Computed values

Crystal; Symmetry; Functional; Remark; Undoped Seebeck coefficient with scattering by density of states (900 K) [μV/K]
Ag2Cr2O7 (silver dichromate); P-1, triclinic; r²SCAN+SOC; The undoped crystal's own electrons and holes change the coefficient by 10 μV/K or more up to 10¹⁸ per cm³ at 900 K, and the second set's often at heavier doping and lower temperature too. Those values hang on the gap, and on giving electrons and holes the same relaxation time. r2SCAN usually makes a gap too narrow. HSE06 gives these bands a gap of 2.42 eV; 223